DFT results

KY2CuTe4 (R3m, no. 160)
functional: r2SCAN+rVV10
cell volume V (hexagonal axes, 24 atoms): 760.6 Å³
volume per atom: 31.69 Å³

Sc2PtGe2 (C2/m, no. 12)
functional: DFT (r2SCAN)
cell volume V (20 atoms): 365.2 Å³
volume per atom: 18.26 Å³

KRbMg2Bi2 (P4mm, no. 99)
functional: DFT (r2SCAN)
cell volume V: 209.6 Å³
number of formula units Z: 1

HfTiNi2 (R-3m, no. 166)
functional: DFT-PBEsol
cell volume V (hexagonal axes): 176.7 Å³
number of atoms in the cell: 12

BaZn7Sc16O32 (P-43m, no. 215)
functional: r2SCANh
cell volume V: 682.6 Å³
number of atoms in the cell: 56
volume per atom: 12.19 Å³

iron distannide (Fddd, no. 70)
functional: HSEsol
cell volume V (Z = 16): 933.6 Å³

CuAu2AgSn4 (P2/m)
functional: SevenNet-l3i5 (machine-learned potential)
cell volume V (Z = 1): 181.5 Å³
volume per atom: 22.69 Å³

Ta2Ru (I4/mmm, no. 139)
functional: DFT (r2SCAN)
cell volume V (Z = 2): 98.80 Å³

YAg3Zn2 (P63/mmc)
functional: DFT (r2SCAN)
cell volume V (Z = 2): 223.4 Å³

La3Cu (Pnma, no. 62)
functional: MACE-MPA-0 (machine-learned potential)
cell volume V: 498.8 Å³
number of formula units Z: 4
volume per atom: 31.18 Å³

TaVO5 (Pm, no. 6)
functional: PET-MAD-S 1.6 (machine-learned potential)
cell volume V: 87.25 Å³
number of atoms in the cell: 7

Sc6Ni2PdZn3 (Cmmm, no. 65)
functional: PET-OMat-S (machine-learned potential)
cell volume V (Z = 2): 424.9 Å³
volume per atom: 17.71 Å³

Au4TiS4 (I-42m)
functional: DFT-PBE
cell volume V (Z = 2): 400.4 Å³

anti-Ruddlesden-Popper Ca4Sb2O (I4/mmm)
functional: r2SCAN+rVV10
cell volume V (14 atoms): 353.2 Å³
volume per atom: 25.23 Å³

Co3AlSi5 (Imm2, no. 44)
functional: DFT (r2SCAN)
cell volume V (Z = 2): 231.5 Å³

Ta3AuZn2 (P4/mmm)
functional: DFT (r2SCAN)
cell volume V (Z = 1): 97.27 Å³

Rb3TaNb2O9 (Cm)
functional: DFT-PBEsol
cell volume V: 399.0 Å³
number of formula units Z: 2

SrMgB2O5 (C2/c, no. 15)
functional: DFT (r2SCAN)
cell volume V: 774.0 Å³
number of atoms in the cell: 72

samarium formate (R3m, no. 160)
functional: DFT (r2SCAN)
cell volume V (hexagonal axes, 39 atoms): 384.1 Å³
volume per atom: 9.850 Å³

AuCuSn2 (Pnnm)
functional: PBE+D3
cell volume V (Z = 2): 168.4 Å³

NaLu2Se3 (P63/mmc, no. 194)
functional: DFT (r2SCAN)
cell volume V: 286.0 Å³
number of atoms in the cell: 12

LiBaIn (I4/mmm)
functional: DFT (r2SCAN)
cell volume V (Z = 4): 403.2 Å³

Tl2SnMg2Te4 (C2/m, no. 12)
functional: DFT-PBEsol
cell volume V: 573.9 Å³
number of atoms in the cell: 18

RbNaLi6Si8O20 (P2/m, no. 10)
functional: r2SCAN+rVV10
cell volume V: 455.0 Å³
number of formula units Z: 1

La5MgCu4 (P4/mmm, no. 123)
functional: DFT (r2SCAN)
cell volume V (10 atoms): 257.1 Å³

indium antimonide (Immm, no. 71)
functional: DFT-PBEsol
cell volume V: 106.5 Å³
number of atoms in the cell: 4

Zr7Sb (P-6m2, no. 187)
functional: r2SCAN+rVV10
cell volume V: 180.2 Å³
number of atoms in the cell: 8
volume per atom: 22.52 Å³

In3Ga2As3Sb2 (I-4m2, no. 119)
functional: PET-MAD-S 1.6 (machine-learned potential)
cell volume V: 571.6 Å³
number of atoms in the cell: 20
volume per atom: 28.58 Å³

GdAgSn (P63mc, no. 186)
functional: DFT (r2SCAN)
cell volume V (Z = 2): 145.2 Å³

orthorhombic lanthanum borate
functional: hybrid DFT (HSE06)
cell volume V (Z = 4): 247.4 Å³
volume per atom: 12.37 Å³

GdNi (Cmcm, no. 63)
functional: DFT-PBE
cell volume V (Z = 4): 165.0 Å³
volume per atom: 20.62 Å³

calcium fluorobromide (R-3m, no. 166)
functional: r2SCAN+rVV10
cell volume V (hexagonal axes, 18 atoms): 397.3 Å³